Crystal  Symmetry  Case  Functional  Remark  Result
Ni3Sr4P  Pmm2  -  MS1  -  electronic density of states near the Fermi level (within about 0.2 eV) 0.528 states/eV per atom
Rb2O2H2SeCl4  Cmc21  n-type carriers  r2SCAN + SOC  -  thermoelectric power at 600 K and a carrier density of 1e+18 cm⁻³ -710 uV/K; thermoelectric power at 600 K and a carrier density of 1e+19 cm⁻³ -512 uV/K; thermoelectric power at 600 K and a carrier density of 1e+20 cm⁻³ -314 uV/K; thermoelectric power at 600 K and a carrier density of 1e+21 cm⁻³ -122 uV/K
NiPdAu  P4/nmm  -  r²SCAN  -  abs(m_spin) on Ni (SOC) 0.86 μB; total spin magnetic moment with spin-orbit coupling 0.92 μB per formula unit
Cd(BH4)2  P42nm  -  r²SCAN  has imaginary modes  optical permittivity ε_opt 2.97; refractive index n 1.72; birefringence Δn 0.024; electronic zero-frequency reflectivity R(0) 0.071; electronic dipole polarizability 9.88 Å³ per formula unit; highest longitudinal-optic (LO) polar mode frequency 2548 cm^-1
CdLiNaGeS4(010)  Pc  against: water  HSE06, as a correction to r2SCAN+rVV10  -  surface IP_HSE06 6.01 eV; surface electron affinity χ calculated with HSE06 2.64 eV
Cu2IrSr  R-3m  -  r²SCAN  -  color coordinate L* 76; redness (a*) -1; b* (CIELAB color) -3; chroma C* 3
GaPt4Nb9  I4/mcm  -  r²SCAN  -  plasma energy ħω_p 2.00 eV; square root of the mean-square Fermi velocity 1.78 ×10⁵ m/s; resistivity–mean free path product (ρλ) 24.9 ×10⁻¹⁶ Ω m²; smallest intraband plasma frequency 1.76 eV; maximum plasma energy ħω_p 2.41 eV; resistivity × MFP along the best axis 18.4 ×10⁻¹⁶ Ω m²
MnLi2NaO4  Pmn21  -  r2SCAN+U  -  magnetic moment 0.25 Bohr magnetons per atom
YIrPtSi2  P4/nmm  (100) surface, 4.1 Å film  r²SCAN  -  E_surf 1.84 J/m^2
SnZn3Au4Ba2  P-4m2  -  r²SCAN  -  Ba 5d projected DOS at the Fermi level (states/eV per Ba atom) 0.55; Au 5d projected DOS at the Fermi level (states/eV per Au atom) 0.050; Zn 3d projected DOS at the Fermi level (states/eV per Zn atom) 0.004; Sn 5s projected DOS at the Fermi level (states/eV per Sn atom) 0.025; Sn 5p projected DOS at the Fermi level (states/eV per Sn atom) 0.51
MnLiI3  C2/m  -  r2SCAN+U+rVV10  -  exfoliation energy (E_exf) 12.9 meV/Å^2
BiLuO3  C2/c  missing O atom (v_O), Wyckoff site 8f, x = 0.15, y = 0.04, z = 0.83  DD-RSH-CAM  further charges may be stable  (2+/0) level relative to the valence band maximum 3.57 eV; (2+/0) level's depth below the conduction band minimum 1.33 eV; (0/2-) level relative to the valence band maximum 4.03 eV; (0/2-) level's depth below the conduction band minimum 0.87 eV
GaSBr  P3m1  -  HSE06+D3  -  calculated band gap 2.62 eV
Al3PAs2  I-4m2  at 1 GPa  r²SCAN  -  atomic volume 21.8 Å3/atom
GaPdSi  F-43m  -  r²SCAN  -  formation energy from the elements -0.32 eV atom⁻¹
Os2CaO6  P-31m  -  HSE06  -  calculated band gap 2.43 eV